DFT results

We ran r2SCAN on Ta2Pd3S8 (Pbam) (at 300 K) and found that its frequency at which the normalised accumulated lattice thermal conductivity reaches 50% is 48 cm^-1 and its frequency at which the normalised accumulated lattice thermal conductivity reaches 90% is 121 cm^-1.

We ran r2SCAN+rVV10 on Sr3Se2S (P-3m1) (at 300 K) and found that its frequency at which the normalised accumulated lattice thermal conductivity reaches 50% is 69 cm^-1 and its frequency at which the normalised accumulated lattice thermal conductivity reaches 90% is 118 cm^-1.